Computed values

With r2SCAN meta-GGA, we obtain for Rh4YGe6 (I-42m) an ωp of 3.0 eV, a r.m.s. band velocity at the Fermi level of 0.44 ×10⁶ m/s, a N(EF) for both spins of 0.30 per eV per atom, a λe-ph of 0.55, a transport e-ph coupling strength (λtr) of 0.51 and a median phonon energy weighted by α_tr²F(ω)/ω of 13 meV.
With r2SCAN meta-GGA, we obtain for BiCa (P63/mmc) an ωp of 4.7 eV, a r.m.s. band velocity at the Fermi level of 1.07 ×10⁶ m/s, a logarithmic average phonon frequency ω_log of 8.2 meV, an Allen–Dynes root-mean-square phonon frequency ω2 of 12 meV, a λ⟨ω²⟩ of 56 meV² and a phonon energy at 50% of the integrated e-ph coupling strength λ of 7.2 meV.